Calculations on NaBiNb2S4 (R-3m) with r²SCAN+rVV10, for the best-conducting or the mean polarisation yield a photon energy for an interband contribution of 1 to the imaginary permittivity (light polarized along the best-conducting direction or polarization-averaged) of 0.45 eV and an energy ħω_pl of the lowest plasma resonance (highest-conductivity or mean polarisation) of 3.84 eV.
Calculations on Li2Mg4Hf9N14 (#164) with r²SCAN+rVV10, for the best-conducting or the mean polarisation yield a photon energy for an interband contribution of 1 to the imaginary permittivity (light polarized along the best-conducting direction or polarization-averaged) of 1.13 eV.
With PBEsol, for the best-conducting or the mean polarisation, we obtain for Sc2TiN3 (P-3m1) (wavelength: 633, thickness: 10) a photon energy for an interband contribution of 1 to the imaginary permittivity (light polarized along the best-conducting direction or polarization-averaged) of 0.54 eV.